Within r²SCAN + spin-orbit coupling, electrons in LaPdAs [P63/mmc] (remark: The undoped crystal's own electrons and holes change the coefficient by 10 μV/K or more up to 10²¹ per cm³ at 300 K, up to 10²¹ at 600 K and up to 10²¹ at 900 K, and the second set's often at heavier doping and lower temperature too. Those values, of which some even have their sign reversed, hang on the overlap, and on giving electrons and holes the same relaxation time. r2SCAN can close a real gap. HSE06 gives these bands no gap) is found to have an absolute Seebeck coefficient S(T = 900 K) at doping level N = 1e+21 cm⁻³ of -72 μV K⁻¹.
Within HSE06 + spin-orbit coupling, hole-type charge carriers in Cu₂MgSiS₄ [I4̄2m, no. 121] is found to have an absolute Seebeck coefficient S(T = 900 K) at doping level N = 1e+18 cm⁻³ of 793 μV K⁻¹, an absolute Seebeck coefficient S(T = 900 K) at doping level N = 1e+19 cm⁻³ of 595 μV K⁻¹, an absolute Seebeck coefficient S(T = 900 K) at doping level N = 1e+20 cm⁻³ of 399 μV K⁻¹ and an absolute Seebeck coefficient S(T = 900 K) at doping level N = 1e+21 cm⁻³ of 218 μV K⁻¹.
Within r²SCAN + spin-orbit coupling, n-type conduction in Ag₂SnGeS₄ [Pmn2₁, no. 31] is found to have an absolute Seebeck coefficient S(T = 900 K) at doping level N = 1e+18 cm⁻³ of -760 μV K⁻¹, an absolute Seebeck coefficient S(T = 900 K) at doping level N = 1e+19 cm⁻³ of -562 μV K⁻¹, an absolute Seebeck coefficient S(T = 900 K) at doping level N = 1e+20 cm⁻³ of -364 μV K⁻¹ and an absolute Seebeck coefficient S(T = 900 K) at doping level N = 1e+21 cm⁻³ of -171 μV K⁻¹.
N-type conduction in HfS₂ [R3̄m, no. 166] was studied in r²SCAN + spin-orbit coupling (remark: The undoped crystal's own electrons and holes change the coefficient by 10 μV/K or more up to 10¹⁸ per cm³ at 900 K, and the second set's often at heavier doping and lower temperature too. Those values hang on the gap, and on giving electrons and holes the same relaxation time. r2SCAN usually makes a gap too narrow. HSE06 gives these bands a gap of 1.80 eV), where its absolute Seebeck coefficient S(T = 900 K) at doping level N = 1e+18 cm⁻³ equals -708 μV K⁻¹, its absolute Seebeck coefficient S(T = 900 K) at doping level N = 1e+19 cm⁻³ equals -522 μV K⁻¹, its absolute Seebeck coefficient S(T = 900 K) at doping level N = 1e+20 cm⁻³ equals -326 μV K⁻¹ and its absolute Seebeck coefficient S(T = 900 K) at doping level N = 1e+21 cm⁻³ equals -149 μV K⁻¹.
Within HSE06 + spin-orbit coupling, holes in YAl3C3 [P63/mmc] is found to have an absolute Seebeck coefficient S(T = 900 K) at doping level N = 1e+19 cm⁻³ of 324 μV K⁻¹, an absolute Seebeck coefficient S(T = 900 K) at doping level N = 1e+20 cm⁻³ of 184 μV K⁻¹ and an absolute Seebeck coefficient S(T = 900 K) at doping level N = 1e+21 cm⁻³ of 87 μV K⁻¹.
N-type conduction in GaAlS₃ [Cc, no. 9] was studied in r²SCAN + spin-orbit coupling, where its absolute Seebeck coefficient S(T = 900 K) at doping level N = 1e+18 cm⁻³ equals -736 μV K⁻¹, its absolute Seebeck coefficient S(T = 900 K) at doping level N = 1e+19 cm⁻³ equals -539 μV K⁻¹, its absolute Seebeck coefficient S(T = 900 K) at doping level N = 1e+20 cm⁻³ equals -348 μV K⁻¹ and its absolute Seebeck coefficient S(T = 900 K) at doping level N = 1e+21 cm⁻³ equals -175 μV K⁻¹.
Within HSE06 + spin-orbit coupling, n-type conduction in PdGeS [Pca2₁, no. 29] is found to have an absolute Seebeck coefficient S(T = 900 K) at doping level N = 1e+18 cm⁻³ of -173 μV K⁻¹, an absolute Seebeck coefficient S(T = 900 K) at doping level N = 1e+19 cm⁻³ of -289 μV K⁻¹, an absolute Seebeck coefficient S(T = 900 K) at doping level N = 1e+20 cm⁻³ of -191 μV K⁻¹ and an absolute Seebeck coefficient S(T = 900 K) at doping level N = 1e+21 cm⁻³ of -91 μV K⁻¹.
Within r²SCAN + spin-orbit coupling, n-type conduction in PbZnF₆ [R3̄, no. 148] is found to have an absolute Seebeck coefficient S(T = 900 K) at doping level N = 1e+18 cm⁻³ of -584 μV K⁻¹, an absolute Seebeck coefficient S(T = 900 K) at doping level N = 1e+19 cm⁻³ of -387 μV K⁻¹, an absolute Seebeck coefficient S(T = 900 K) at doping level N = 1e+20 cm⁻³ of -199 μV K⁻¹ and an absolute Seebeck coefficient S(T = 900 K) at doping level N = 1e+21 cm⁻³ of -63 μV K⁻¹.
Holes in La2YSbO7 [Imma] was studied in r²SCAN + spin-orbit coupling, where its absolute Seebeck coefficient S(T = 900 K) at doping level N = 1e+18 cm⁻³ equals 708 μV K⁻¹, its absolute Seebeck coefficient S(T = 900 K) at doping level N = 1e+19 cm⁻³ equals 510 μV K⁻¹, its absolute Seebeck coefficient S(T = 900 K) at doping level N = 1e+20 cm⁻³ equals 313 μV K⁻¹ and its absolute Seebeck coefficient S(T = 900 K) at doping level N = 1e+21 cm⁻³ equals 128 μV K⁻¹.
Within r²SCAN + spin-orbit coupling, holes in RuAsTe [P21/c] (remark: The undoped crystal's own electrons and holes change the coefficient by 10 μV/K or more up to 10¹⁹ per cm³ at 900 K, and the second set's often at heavier doping and lower temperature too. Those values hang on the gap, and on giving electrons and holes the same relaxation time. r2SCAN usually makes a gap too narrow. HSE06 gives these bands a gap of 1.60 eV) is found to have an absolute Seebeck coefficient S(T = 900 K) at doping level N = 1e+18 cm⁻³ of 312 μV K⁻¹, an absolute Seebeck coefficient S(T = 900 K) at doping level N = 1e+19 cm⁻³ of 585 μV K⁻¹, an absolute Seebeck coefficient S(T = 900 K) at doping level N = 1e+20 cm⁻³ of 397 μV K⁻¹ and an absolute Seebeck coefficient S(T = 900 K) at doping level N = 1e+21 cm⁻³ of 207 μV K⁻¹.
Hole-type charge carriers in ScPtBi [F4̄3m, no. 216] was studied in HSE06 + spin-orbit coupling, where its absolute Seebeck coefficient S(T = 900 K) at doping level N = 1e+18 cm⁻³ equals 10 μV K⁻¹, its absolute Seebeck coefficient S(T = 900 K) at doping level N = 1e+19 cm⁻³ equals 38 μV K⁻¹ and its absolute Seebeck coefficient S(T = 900 K) at doping level N = 1e+20 cm⁻³ equals 136 μV K⁻¹.
Holes in Li4NH [I41/a] was studied in HSE06 + spin-orbit coupling, where its absolute Seebeck coefficient S(T = 900 K) at doping level N = 1e+18 cm⁻³ equals 852 μV K⁻¹, its absolute Seebeck coefficient S(T = 900 K) at doping level N = 1e+19 cm⁻³ equals 654 μV K⁻¹, its absolute Seebeck coefficient S(T = 900 K) at doping level N = 1e+20 cm⁻³ equals 455 μV K⁻¹ and its absolute Seebeck coefficient S(T = 900 K) at doping level N = 1e+21 cm⁻³ equals 258 μV K⁻¹.
Electrons in Rb2KInF6 [Fm-3m] was studied in HSE06 + spin-orbit coupling, where its absolute Seebeck coefficient S(T = 900 K) at doping level N = 1e+18 cm⁻³ equals -558 μV K⁻¹, its absolute Seebeck coefficient S(T = 900 K) at doping level N = 1e+19 cm⁻³ equals -360 μV K⁻¹ and its absolute Seebeck coefficient S(T = 900 K) at doping level N = 1e+20 cm⁻³ equals -175 μV K⁻¹.
Hole-type charge carriers in MgS₂O₇ [P1̄, no. 2] was studied in HSE06 + spin-orbit coupling (remark: The holes are so heavy that they may hop rather than move in bands, which the calculation assumes), where its absolute Seebeck coefficient S(T = 900 K) at doping level N = 1e+18 cm⁻³ equals 802 μV K⁻¹, its absolute Seebeck coefficient S(T = 900 K) at doping level N = 1e+19 cm⁻³ equals 604 μV K⁻¹, its absolute Seebeck coefficient S(T = 900 K) at doping level N = 1e+20 cm⁻³ equals 405 μV K⁻¹ and its absolute Seebeck coefficient S(T = 900 K) at doping level N = 1e+21 cm⁻³ equals 204 μV K⁻¹.
Hole-type charge carriers in WMoTe₄ [Cmm2, no. 35] was studied in HSE06 + spin-orbit coupling, where its absolute Seebeck coefficient S(T = 900 K) at doping level N = 1e+18 cm⁻³ equals 554 μV K⁻¹, its absolute Seebeck coefficient S(T = 900 K) at doping level N = 1e+19 cm⁻³ equals 447 μV K⁻¹, its absolute Seebeck coefficient S(T = 900 K) at doping level N = 1e+20 cm⁻³ equals 255 μV K⁻¹ and its absolute Seebeck coefficient S(T = 900 K) at doping level N = 1e+21 cm⁻³ equals 105 μV K⁻¹.
Hole-type charge carriers in LiNbO3-type ZnSnO₃ was studied in HSE06 + spin-orbit coupling, where its absolute Seebeck coefficient S(T = 900 K) at doping level N = 1e+18 cm⁻³ equals 874 μV K⁻¹, its absolute Seebeck coefficient S(T = 900 K) at doping level N = 1e+19 cm⁻³ equals 676 μV K⁻¹, its absolute Seebeck coefficient S(T = 900 K) at doping level N = 1e+20 cm⁻³ equals 477 μV K⁻¹ and its absolute Seebeck coefficient S(T = 900 K) at doping level N = 1e+21 cm⁻³ equals 280 μV K⁻¹.
Hole-type charge carriers in Sb₄Se₃S₃ [P2₁/m, no. 11] was studied in HSE06 + spin-orbit coupling, where its absolute Seebeck coefficient S(T = 900 K) at doping level N = 1e+18 cm⁻³ equals 723 μV K⁻¹, its absolute Seebeck coefficient S(T = 900 K) at doping level N = 1e+19 cm⁻³ equals 528 μV K⁻¹, its absolute Seebeck coefficient S(T = 900 K) at doping level N = 1e+20 cm⁻³ equals 332 μV K⁻¹ and its absolute Seebeck coefficient S(T = 900 K) at doping level N = 1e+21 cm⁻³ equals 157 μV K⁻¹.
Hole-type charge carriers in Sr₂Hf₃O₈ [C2/m, no. 12] was studied in HSE06 + spin-orbit coupling, where its absolute Seebeck coefficient S(T = 900 K) at doping level N = 1e+18 cm⁻³ equals 832 μV K⁻¹, its absolute Seebeck coefficient S(T = 900 K) at doping level N = 1e+19 cm⁻³ equals 633 μV K⁻¹, its absolute Seebeck coefficient S(T = 900 K) at doping level N = 1e+20 cm⁻³ equals 435 μV K⁻¹ and its absolute Seebeck coefficient S(T = 900 K) at doping level N = 1e+21 cm⁻³ equals 241 μV K⁻¹.
Hole-type charge carriers in HgBeS₂ [I4̄2d, no. 122] was studied in HSE06 + spin-orbit coupling, where its absolute Seebeck coefficient S(T = 900 K) at doping level N = 1e+18 cm⁻³ equals 755 μV K⁻¹, its absolute Seebeck coefficient S(T = 900 K) at doping level N = 1e+19 cm⁻³ equals 557 μV K⁻¹, its absolute Seebeck coefficient S(T = 900 K) at doping level N = 1e+20 cm⁻³ equals 362 μV K⁻¹ and its absolute Seebeck coefficient S(T = 900 K) at doping level N = 1e+21 cm⁻³ equals 180 μV K⁻¹.
Holes in BaCdS2 [Pnma] was studied in HSE06 + spin-orbit coupling, where its absolute Seebeck coefficient S(T = 900 K) at doping level N = 1e+18 cm⁻³ equals 726 μV K⁻¹, its absolute Seebeck coefficient S(T = 900 K) at doping level N = 1e+19 cm⁻³ equals 528 μV K⁻¹, its absolute Seebeck coefficient S(T = 900 K) at doping level N = 1e+20 cm⁻³ equals 330 μV K⁻¹ and its absolute Seebeck coefficient S(T = 900 K) at doping level N = 1e+21 cm⁻³ equals 133 μV K⁻¹.
Within HSE06 + spin-orbit coupling, hole-type charge carriers in HfTiO₄ [P2₁2₁2, no. 18] is found to have an absolute Seebeck coefficient S(T = 900 K) at doping level N = 1e+18 cm⁻³ of 860 μV K⁻¹, an absolute Seebeck coefficient S(T = 900 K) at doping level N = 1e+19 cm⁻³ of 662 μV K⁻¹, an absolute Seebeck coefficient S(T = 900 K) at doping level N = 1e+20 cm⁻³ of 464 μV K⁻¹ and an absolute Seebeck coefficient S(T = 900 K) at doping level N = 1e+21 cm⁻³ of 272 μV K⁻¹.
N-type conduction in LaB₂C₂ [P4/mbm, no. 127] was studied in r²SCAN + spin-orbit coupling (remark: The undoped crystal's own electrons and holes change the coefficient by 10 μV/K or more up to 10²¹ per cm³ at 300 K, up to 10²¹ at 600 K and up to 10²¹ at 900 K, and the second set's often at heavier doping and lower temperature too. Those values hang on the overlap, and on giving electrons and holes the same relaxation time. r2SCAN can close a real gap), where its absolute Seebeck coefficient S(T = 900 K) at doping level N = 1e+18 cm⁻³ equals -11 μV K⁻¹, its absolute Seebeck coefficient S(T = 900 K) at doping level N = 1e+19 cm⁻³ equals -11 μV K⁻¹, its absolute Seebeck coefficient S(T = 900 K) at doping level N = 1e+20 cm⁻³ equals -11 μV K⁻¹ and its absolute Seebeck coefficient S(T = 900 K) at doping level N = 1e+21 cm⁻³ equals -11 μV K⁻¹.
Within r²SCAN + spin-orbit coupling, hole-type charge carriers in Ba₂Y₂O₅ [P4/mmm, no. 123] is found to have an absolute Seebeck coefficient S(T = 900 K) at doping level N = 1e+18 cm⁻³ of 789 μV K⁻¹, an absolute Seebeck coefficient S(T = 900 K) at doping level N = 1e+19 cm⁻³ of 591 μV K⁻¹, an absolute Seebeck coefficient S(T = 900 K) at doping level N = 1e+20 cm⁻³ of 395 μV K⁻¹ and an absolute Seebeck coefficient S(T = 900 K) at doping level N = 1e+21 cm⁻³ of 219 μV K⁻¹.
Hole-type charge carriers in BiAsTeSe₂ [R3m, no. 160] was studied in HSE06 + spin-orbit coupling, where its absolute Seebeck coefficient S(T = 900 K) at doping level N = 1e+19 cm⁻³ equals 202 μV K⁻¹, its absolute Seebeck coefficient S(T = 900 K) at doping level N = 1e+20 cm⁻³ equals 274 μV K⁻¹ and its absolute Seebeck coefficient S(T = 900 K) at doping level N = 1e+21 cm⁻³ equals 122 μV K⁻¹.
Holes in Sr2Sb2O2Te3 [C2/m] was studied in HSE06 + spin-orbit coupling, where its absolute Seebeck coefficient S(T = 900 K) at doping level N = 1e+19 cm⁻³ equals 306 μV K⁻¹ and its absolute Seebeck coefficient S(T = 900 K) at doping level N = 1e+20 cm⁻³ equals 187 μV K⁻¹.
Hole-type charge carriers in NaCl was studied in HSE06 + spin-orbit coupling, where its absolute Seebeck coefficient S(T = 900 K) at doping level N = 1e+18 cm⁻³ equals 884 μV K⁻¹, its absolute Seebeck coefficient S(T = 900 K) at doping level N = 1e+19 cm⁻³ equals 686 μV K⁻¹, its absolute Seebeck coefficient S(T = 900 K) at doping level N = 1e+20 cm⁻³ equals 488 μV K⁻¹ and its absolute Seebeck coefficient S(T = 900 K) at doping level N = 1e+21 cm⁻³ equals 297 μV K⁻¹.
Hole-type charge carriers in half-Heusler TaPtGa was studied in HSE06 + spin-orbit coupling, where its absolute Seebeck coefficient S(T = 900 K) at doping level N = 1e+18 cm⁻³ equals 747 μV K⁻¹, its absolute Seebeck coefficient S(T = 900 K) at doping level N = 1e+19 cm⁻³ equals 550 μV K⁻¹, its absolute Seebeck coefficient S(T = 900 K) at doping level N = 1e+20 cm⁻³ equals 354 μV K⁻¹ and its absolute Seebeck coefficient S(T = 900 K) at doping level N = 1e+21 cm⁻³ equals 178 μV K⁻¹.
Within r²SCAN + spin-orbit coupling, electrons in tetragonal TlS [I4/mcm] (remark: The undoped crystal's own electrons and holes change the coefficient by 10 μV/K or more up to 10¹⁸ per cm³ at 600 K and up to 10¹⁹ at 900 K, and the second set's often at heavier doping and lower temperature too. Those values hang on the gap, and on giving electrons and holes the same relaxation time. r2SCAN usually makes a gap too narrow. HSE06 gives these bands a gap of 1.04 eV) is found to have an absolute Seebeck coefficient S(T = 900 K) at doping level N = 1e+18 cm⁻³ of -246 μV K⁻¹, an absolute Seebeck coefficient S(T = 900 K) at doping level N = 1e+19 cm⁻³ of -414 μV K⁻¹, an absolute Seebeck coefficient S(T = 900 K) at doping level N = 1e+20 cm⁻³ of -251 μV K⁻¹ and an absolute Seebeck coefficient S(T = 900 K) at doping level N = 1e+21 cm⁻³ of -103 μV K⁻¹.
N-type conduction in hexagonal Dy₂O₃ was studied in HSE, where its absolute Seebeck coefficient S(T = 900 K) at doping level N = 1e+18 cm⁻³ equals -714 μV K⁻¹, its absolute Seebeck coefficient S(T = 900 K) at doping level N = 1e+19 cm⁻³ equals -517 μV K⁻¹, its absolute Seebeck coefficient S(T = 900 K) at doping level N = 1e+20 cm⁻³ equals -325 μV K⁻¹ and its absolute Seebeck coefficient S(T = 900 K) at doping level N = 1e+21 cm⁻³ equals -173 μV K⁻¹.
Within r²SCAN + spin-orbit coupling, hole-type charge carriers in cubic K₂PtBr₆ (remark: The undoped crystal's own electrons and holes change the coefficient by 10 μV/K or more up to 10¹⁸ per cm³ at 900 K, and the second set's often at heavier doping and lower temperature too. Those values hang on the gap, and on giving electrons and holes the same relaxation time. r2SCAN usually makes a gap too narrow. HSE06 gives these bands a gap of 1.94 eV) is found to have an absolute Seebeck coefficient S(T = 900 K) at doping level N = 1e+18 cm⁻³ of 599 μV K⁻¹, an absolute Seebeck coefficient S(T = 900 K) at doping level N = 1e+19 cm⁻³ of 608 μV K⁻¹, an absolute Seebeck coefficient S(T = 900 K) at doping level N = 1e+20 cm⁻³ of 413 μV K⁻¹ and an absolute Seebeck coefficient S(T = 900 K) at doping level N = 1e+21 cm⁻³ of 220 μV K⁻¹.
Within r²SCAN + spin-orbit coupling, n-type conduction in Sc₂Te₃ [P3̄1c, no. 163] (remark: The undoped crystal's own electrons and holes change the coefficient by 10 μV/K or more up to 10¹⁹ per cm³ at 300 K, up to 10²⁰ at 600 K and up to 10²⁰ at 900 K, and the second set's often at heavier doping and lower temperature too. Those values, of which some even have their sign reversed, hang on the gap, and on giving electrons and holes the same relaxation time. r2SCAN usually makes a gap too narrow. HSE06 gives these bands a gap of 0.54 eV) is found to have an absolute Seebeck coefficient S(T = 900 K) at doping level N = 1e+18 cm⁻³ of 113 μV K⁻¹, an absolute Seebeck coefficient S(T = 900 K) at doping level N = 1e+19 cm⁻³ of 101 μV K⁻¹, an absolute Seebeck coefficient S(T = 900 K) at doping level N = 1e+20 cm⁻³ of -76 μV K⁻¹ and an absolute Seebeck coefficient S(T = 900 K) at doping level N = 1e+21 cm⁻³ of -149 μV K⁻¹.
Within r²SCAN + spin-orbit coupling, hole-type charge carriers in Sr₄HfTi₃O₁₂ [Cmmm, no. 65] is found to have an absolute Seebeck coefficient S(T = 900 K) at doping level N = 1e+18 cm⁻³ of 844 μV K⁻¹, an absolute Seebeck coefficient S(T = 900 K) at doping level N = 1e+19 cm⁻³ of 646 μV K⁻¹, an absolute Seebeck coefficient S(T = 900 K) at doping level N = 1e+20 cm⁻³ of 447 μV K⁻¹ and an absolute Seebeck coefficient S(T = 900 K) at doping level N = 1e+21 cm⁻³ of 250 μV K⁻¹.